DFT results

## Y3MgPd2CuAl2 [Amm2, No. 38]
r2SCAN results
shear modulus μ: 35.6 GPa
Young modulus: 94.1 GPa
Poisson ratio (ν): 0.32
density ρ: 5.68 g/cm3
bulk modulus (K): 87.1 GPa
universal anisotropy factor AU: 0.89

## Be2Sn2SbP3 [C2, No. 5]
r2SCAN results
shear modulus μ: 49 GPa
Young modulus: 119 GPa

## TiTa2Nb5 [I4/mmm, No. 139]
r2SCAN results
shear modulus μ: 33.2 GPa
Young modulus: 93.2 GPa
Poisson ratio (ν): 0.40
density ρ: 10.1 g/cm3
bulk modulus (K): 163 GPa
universal anisotropy factor AU: 0.36

## La6Ge2SiSe3 [C2/m, No. 12]
r2SCAN+rVV10 results
shear modulus μ: 36.3 GPa
Young modulus: 91.4 GPa
Poisson ratio (ν): 0.26
density ρ: 5.79 g/cm3
bulk modulus (K): 62.7 GPa
universal anisotropy factor AU: 1.2

## Rh3Tl2S2 [R-3m]
r2SCAN results
shear modulus μ: 45 GPa
Young modulus: 115 GPa

## MgCd2O3 [Cmc21]
r2SCAN results
shear modulus μ: 25.5 GPa
Young modulus: 71.0 GPa
Poisson ratio (ν): 0.39
density ρ: 5.64 g/cm3
bulk modulus (K): 109 GPa
universal anisotropy factor AU: 0.21

## CaW15Rh48 [Fmm2, No. 42]
r2SCAN results
shear modulus μ: 145 GPa
Young modulus: 375 GPa

## Nb3P [Pm-3n]
r2SCAN results
shear modulus μ: 98 GPa
Young modulus: 251 GPa